DFT results

compound  symmetry  system  functional  result
Pt<sub>3</sub>MoSe<sub>2</sub>Te<sub>6</sub>  P3m1  -  SCAN+rVV10  energy of formation -0.14 eV/atom
Sr<sub>3</sub>Rh<sub>2</sub>  Cmmm  -  r2SCAN  bulk modulus 34 GPa
ordered Ge<sub>0.375</sub>Si<sub>0.625</sub>  R3m  uniaxial strain ∥ [0001]: -0.8%  Tersoff (force field)  lowest optical phonon at the zone centre (negative if imaginary) 78.03 cm⁻¹
Y3Ir4Sn4  Immm  -  r2SCAN  interband ε2 (0.5 eV) 60; interband ε2 (0.75 eV) 41; interband ε2 (1 eV) 31; interband ε2 (1.25 eV) 23; interband ε2 (1.5 eV) 15; interband ε2 (2 eV) 13